{"compound": "Ga3Co2Ir", "space_group": "P4/mmm", "method": "GGA-PBEsol", "magnetic moment per atom [Bohr magnetons per atom]": 0.1}
{"compound": "YSc3", "space_group": "P-6m2", "method": "r²SCAN", "magnetic moment per atom [Bohr magnetons per atom]": 0.7}